Simulation summary

Compound & Symmetry & Functional & Remark & Result \\
\hline
AgB & P-3m1 & DFT (PBEsol) & - & conventional cell volume 49.39 Å³; number of formula units Z 2; volume per atom 12.35 Å³ \\
In$_{2}$SeS & P3m1 & DFT-LDA & - & cell volume 208.7 Å³; number of formula units Z 2; volume per atom 26.08 Å³ \\
Cs2NaYCl6 & Fm-3m & DFT (PBEsol) & - & unit-cell volume (40 atoms) 1210 Å³; volume per atom 30.25 Å³ \\
AgAuIn$_{2}$O$_{4}$ & P-6m2 & MACE-MPA-0 (machine-learned potential) & - & volume of the conventional unit cell 124.6 Å³; number of atoms in the cell 8 \\
AgClF & Cmmm & r2SCANh & - & volume of the conventional unit cell (12 atoms) 241.9 Å³; volume per atom 20.16 Å³ \\
Zn$_{5}$Sn$_{3}$Se$_{8}$ & R-3m & DFT (r2SCAN) & - & cell volume (hexagonal axes, 48 atoms) 1046 Å³ \\
bismuth thiophosphate (BiPS$_{4}$) & Ibca & r2SCANh & - & unit cell volume 2378 Å³; number of formula units Z 16 \\
AgCuHgSiSe4 & I-4 & hybrid DFT (HSE06) & - & cell volume (16 atoms) 388.9 Å³ \\
Y3N2 & R-3m & PET-OMat-S (machine-learned potential) & - & volume of the conventional unit cell (hexagonal axes, Z = 3) 278.3 Å³ \\
Pt$_{2}$CuZn & I4/mmm & DFT (r2SCAN) & - & volume of the unit cell 110.3 Å³; number of atoms in the cell 8 \\
MgLu$_{2}$HfO$_{6}$ & R-3 & MACE-MPA-0 (machine-learned potential) & - & cell volume (hexagonal axes, 30 atoms) 384.2 Å³; volume per atom 12.81 Å³ \\
zinc-blende ZnSe & F-43m & DFT (PBE) & - & unit cell volume 188.4 Å³; number of formula units Z 4; volume per atom 23.55 Å³ \\
PbTe & Fm-3m & PET-OMat-S (machine-learned potential) & - & conventional cell volume 283.9 Å³; number of formula units Z 4 \\
molybdenum oxytetrafluoride (MoOF$_{4}$) & C2/c & BEEF-vdW & - & cell volume V (96 atoms) 1535 Å³ \\
Tl$_{2}$NpI$_{2}$Cl$_{4}$ & I4/mmm & r2SCAN+U & - & unit-cell volume (Z = 2) 632.7 Å³ \\
Sr2Y2AgAuSe6 & Amm2 & hybrid DFT (HSE06) & - & conventional cell volume 615.1 Å³; number of atoms in the cell 24 \\
CsRbAg$_{2}$Se$_{2}$ & P4mm & r2SCAN+D3(BJ) & - & unit-cell volume 172.6 Å³; number of atoms in the cell 6; volume per atom 28.76 Å³ \\
Al3BP2As2 & Pmm2 & DFT (PBE) & - & cell volume (8 atoms) 157.4 Å³; volume per atom 19.68 Å³ \\
magnesium zirconate (MgZrO$_{3}$) & R-3c & DFT (r2SCAN) & - & unit cell volume (hexagonal axes) 361.5 Å³; number of formula units Z 6 \\
LuAgBe3S5 & R3m & DFT (r2SCAN) & - & unit cell volume (hexagonal axes, 30 atoms) 522.6 Å³ \\
Hg4Mg6S2TeSe7 & Pm & MACE-MPA-0 (machine-learned potential) & - & volume of the unit cell (20 atoms) 569.5 Å³ \\
Pt$_{5}$NiAl$_{6}$ & Cmmm & PET-OMat-S (machine-learned potential) & - & volume of the conventional unit cell (Z = 2) 345.3 Å³ \\
alpha-lithium oxide & - & DFT (r2SCAN) & - & unit cell volume 95.64 Å³; number of atoms in the cell 12; volume per atom 7.970 Å³ \\
orpiment (arsenic trisulfide) & - & PET-OMAD-S+D3(BJ) (machine-learned potential) & doubtful: it relaxed to a cell whose proportions differ from the given one's by over 8% & cell volume V (20 atoms) 393.9 Å³; volume per atom 19.70 Å³ \\